First-principles data

At the PBEsol level, PdRuCo₈ (P2/m) shows a volume of the unit cell (10 atoms) of 112.3 Å³.
At the PBE level, hcp Al (P6₃/mmc) shows a volume of the unit cell of 33.32 Å³ and a number of atoms in the cell of 2.
At the PET-MAD-S 1.6 (machine-learned potential) level, Ga2AlN3 (P3m1) shows a volume of the unit cell (Z = 1) of 66.38 Å³ and a volume per atom of 11.06 Å³.
At the r2SCAN level, LaRuIr₂Si₂ (Imma) shows a volume of the unit cell (Z = 4) of 398.4 Å³.
At the PBEsol level, Co₂Al₃ (P3̄m1) shows a volume of the unit cell (5 atoms) of 67.00 Å³.
According to r2SCAN, LaMnSi₂ (Cmcm) has a volume of the unit cell (Z = 4) of 314.1 Å³.
According to PET-OMat-S (machine-learned potential), Sr2TiSnO6 (Pmm2) has a volume of the unit cell (10 atoms) of 131.9 Å³.
According to r2SCAN, MoIr₂Zn (P4/mmm) has a volume of the unit cell (Z = 1) of 56.84 Å³ and a volume per atom of 14.21 Å³.
According to MACE-MPA-0 (machine-learned potential), LaLuAl₂O₆ (P4/mmm) has a volume of the unit cell (Z = 1) of 104.6 Å³.
According to MACE-MPA-0+D3(BJ) (machine-learned potential), CdZnO₂ (Pmc2₁) has a volume of the unit cell of 113.6 Å³ and a number of atoms in the cell of 8.
At the r2SCAN level, La₄₇Ni₁₅InN (Cm) shows a volume of the unit cell of 3864 Å³ and a number of atoms in the cell of 128.
At the SOGGA level, YRh₄P₃ (P4/mmm) shows a volume of the unit cell (8 atoms) of 115.6 Å³.